First-principles data

crystal & space group & functional & unit-cell volume [Å³] & number of atoms in the cell \\
\hline
aluminium metaborate & P-1 & DFT-r2SCAN & 380.0 & 40 \\